Ag₃SI (R3) / LDA / unit cell volume (hexagonal axes, Z = 3): 318.8 Å³
AgBiO2 (R-3m) / PET-OMat-S (machine-learned potential) / unit cell volume (hexagonal axes): 226.8 Å³ / number of atoms in the cell: 12
RbKTl₂Te₄ (I422) / r2SCAN+rVV10 / unit cell volume: 566.1 Å³ / number of formula units Z: 2
SnZnSe2 (Cm) / WC / unit cell volume: 434.9 Å³ / number of atoms in the cell: 16
RaCoF₄ (P2₁) / r2SCAN+U / unit cell volume (Z = 2): 185.9 Å³
MgIr2 (P63/mmc) / GGA-PBEsol / unit cell volume: 192.3 Å³ / number of formula units Z: 4
NaCl-type SnSe / r²SCAN / unit cell volume (Z = 4): 216.9 Å³
Hf₄AgCu (P4/mmm) / r²SCAN / unit cell volume (Z = 1): 116.9 Å³
AgI (Fm-3m) / r²SCAN / unit cell volume (8 atoms): 229.9 Å³
Ti6Si2CN2 (C2) / r²SCAN / unit cell volume (Z = 2): 288.8 Å³
Hf₃TaCN₃ (Immm) / r2SCAN+SOC / unit cell volume: 184.0 Å³ / number of atoms in the cell: 16 / volume per atom: 11.50 Å³
Cr₃Mn₃Ir₂ (P-6m2) / r2SCAN+rVV10 / unit cell volume: 93.55 Å³ / number of atoms in the cell: 8 / volume per atom: 11.69 Å³
Be₂GeSiN₄ (I-4) / r²SCAN / unit cell volume: 140.0 Å³ / number of atoms in the cell: 16
Rh3V2O10 (P21/c) / r2SCAN+rVV10 / unit cell volume (30 atoms): 303.6 Å³
YSc₄N₅ (C2/m) / PET-OMAD-S (machine-learned potential) / unit cell volume: 235.7 Å³ / number of atoms in the cell: 20 / volume per atom: 11.79 Å³
ZrSiO (P4/nmm) / GGA-PBE / unit cell volume: 80.34 Å³ / number of formula units Z: 2
RuNiAl₂ (P4/mmm) / GGA-PBEsol / unit cell volume (4 atoms): 50.30 Å³
hcp Pb (P63/mmc) / MACE-MPA-0 (machine-learned potential) / unit cell volume: 62.92 Å³ / number of atoms in the cell: 2
Cs4H4S2TeSe (Cm) / HSE06 / unit cell volume (24 atoms): 851.1 Å³ / volume per atom: 35.46 Å³
BaPbZr₂O₆ (P4/mmm) / LDA / unit cell volume: 141.7 Å³ / number of formula units Z: 1
ZrNi3 (Pm-3m) / EAM (force field) / unit cell volume: 51.27 Å³ / number of atoms in the cell: 4
Rh₂MnAl (Fm-3m) / r2SCAN+rVV10 / unit cell volume (16 atoms): 215.4 Å³
Rb₄N₅(N₃)Br₂ (Amm2) / r2SCAN+rVV10 / unit cell volume: 609.6 Å³ / number of formula units Z: 2 / volume per atom: 21.77 Å³
Ba₂Ti₆O₁₁N₂ (Cm) / r²SCAN / unit cell volume: 537.6 Å³ / number of atoms in the cell: 42
rhombohedral NaNiO₂ / SevenNet-l3i5 (machine-learned potential) / unit cell volume (hexagonal axes): 123.6 Å³ / number of formula units Z: 3
TiZn (R-3m) / PW91 / unit cell volume (hexagonal axes): 95.55 Å³ / number of formula units Z: 3 / volume per atom: 15.93 Å³
IrVO₄ (I4₁md) / r2SCAN+U / unit cell volume (Z = 4): 246.7 Å³
PbAs (P-6m2) / LDA / unit cell volume (Z = 1): 47.01 Å³
rutile MnF2 (P42/mnm) / LAK / unit cell volume (Z = 2): 78.90 Å³
Hf₂ReB₆ (P6/mmm) / r²SCAN / unit cell volume (Z = 1): 84.69 Å³
InS (Pnma) / PET-OMat-S (machine-learned potential) / unit cell volume: 194.1 Å³ / number of formula units Z: 4 / volume per atom: 24.27 Å³
MnTiO₄ (Cmmm) / LDA / unit cell volume: 113.9 Å³ / number of formula units Z: 2